DFT results

Calculations on Ni(111)/scheelite-structured HfGeO$_{4}$(001) with r2SCAN+rVV10 with HSE06 band edges yield a Φ$_{Bn}$ of 2.25 eV.

Calculations on CuAl(11$\bar{2}$)/c-BN(110) with r2SCAN+rVV10 with HSE06 band edges (remark: this method failed a lab check: a barrier's change between two metals on one substrate) yield a Φ$_{Bn}$ of 2.79 eV and a Φ$_{Bp}$ of 3.00 eV.

With r2SCAN+rVV10 with HSE06 band edges, we obtain for NiMnSb(100)/BP(110) (remark: this method failed a lab check: a barrier's change between two metals on one substrate) a Φ$_{Bn}$ of 1.40 eV and a Φ$_{Bp}$ of 0.55 eV.

With r2SCAN+rVV10 with HSE06 band edges, we obtain for Cmcm NiB(010) on P21/c As2S3(010) (remark: this method failed a lab check: a barrier's change between two metals on one substrate) a Φ$_{Bn}$ of 1.46 eV and a Φ$_{Bp}$ of 1.24 eV.

With DFT-r2SCAN, we obtain for ErAs(001)/GaAs(001) interface with As termination and O substituted for As (areal density 1.56 × 10¹⁴ cm⁻²) (remark: the Fermi level reaches a band edge; a lone dopant may differ; an idealized interface; this method failed its lab check on Si and Ge) a Φ$_{Bn}$ of 0.96 eV and a valence-band Schottky barrier of 0.00 eV.

Calculations on Al substituting for Si at the NiSi$_{2}$(001)/Si(001) interface (areal density 1.69 × 10¹⁴ cm⁻²) with DFT-HSE06 (remark: an idealized interface; the same calculation in r2SCAN failed its lab check) yield a Φ$_{Bn}$ of 0.39 eV and a valence-band Schottky barrier of 0.76 eV.

With r2SCAN with HSE06 band edges, we obtain for the Ni$_{3}$Ge–InP(100) interface (remark: this method failed its lab check) a Φ$_{Bn}$ of 0.45 eV and a Φ$_{Bp}$ of 0.88 eV.

Calculations on the single-layer WS$_{2}$–amorphous Al$_{0.8}$Ta$_{0.2}$O$_{1.7}$ interface with r2SCAN with hybrid band edges (remark: a learned potential made the glass; this method failed its lab check) yield an electron barrier height of 1.822 eV and a hole barrier height of 3.184 eV.